Computed values

Ge$_{0.22}$Te$_{0.56}$Se$_{0.11}$S$_{0.11}$ glass
functional: r2SCAN with HSE06's shift
remark: a learned potential made the glass; this method failed a lab check: Tauc gap, between like materials
theoretical Tauc gap: 0.831 eV

Si$_{0.76}$Ga$_{0.24}$O$_{1.88}$ glass
functional: r2SCAN with HSE06's shift
remark: a learned potential made the glass
theoretical Tauc gap: 5.316 eV
refractive index at 633 nm: 1.529

silicon yttrium aluminum oxynitride glass (Y/(Si+Y+Al) = 0.2, Al/(Si+Y+Al) = 0.12, N/(N+O) = 0.2)
functional: r2SCAN with HSE06's shift
remark: a learned potential made the glass
theoretical Tauc gap: 5.57 eV
refractive index at 633 nm: 1.735

hafnium magnesium oxynitride glass (Mg/(Hf+Mg) = 0.3, N/(N+O) = 0.31)
functional: r2SCAN with HSE06's shift
remark: a learned potential made the glass
theoretical Tauc gap: 3.856 eV
refractive index at 633 nm: 2.203

amorphous Si31Te51S18
functional: r2SCAN with HSE06's shift
remark: a learned potential made the glass; this method failed a lab check: Tauc gap, between like materials
theoretical Tauc gap: 1.214 eV

Ge$_{0.21}$As$_{0.28}$Te$_{0.21}$S$_{0.3}$ glass
functional: r2SCAN with HSE06's shift
remark: a learned potential made the glass; this method failed a lab check: Tauc gap, between like materials
theoretical Tauc gap: 1.057 eV

amorphous Ge42Si22Te36
functional: r2SCAN with HSE06's shift
remark: a learned potential made the glass; this method failed a lab check: Tauc gap, between like materials
theoretical Tauc gap: 0.629 eV

Al$_{0.41}$Hf$_{0.36}$Si$_{0.23}$O$_{1.795}$ glass
functional: r2SCAN with HSE06's shift
remark: a learned potential made the glass
theoretical Tauc gap: 5.92 eV
refractive index at 633 nm: 1.805

amorphous Al52La28Hf20 oxynitride with 35% N
functional: r2SCAN with HSE06's shift
remark: a learned potential made the glass
theoretical Tauc gap: 3.94 eV
refractive index at 633 nm: 2.107

Hf$_{0.46}$Zr$_{0.4}$Al$_{0.14}$O$_{1.93}$ glass
functional: r2SCAN with HSE06's shift
remark: a learned potential made the glass
theoretical Tauc gap: 5.242 eV
refractive index at 633 nm: 2.115

Ta$_{0.68}$Si$_{0.13}$Ti$_{0.13}$Ga$_{0.06}$O$_{2.31}$ glass
functional: r2SCAN with HSE06's shift
remark: a learned potential made the glass
theoretical Tauc gap: 4.597 eV
refractive index at 633 nm: 2.015